Calculations on orthorhombic LaAl2N3 [Cmc21, #36] with DFT (r2SCAN) yield a density of 4.93 g/cm³, an energy above competing phases of 44 meV/atom and a cohesive energy of 5.81 eV/atom.

With r2SCAN+rVV10, we obtain for orthorhombic WMoSe4 [Pmma, #51] a density of 7.98 g/cm³, an energy above competing phases of -1 meV/atom and a cohesive energy of 4.89 eV/atom.